Computed values

Ba1 La5 Te6 in C2/m by r2SCAN+rVV10 → compression modulus 55 GPa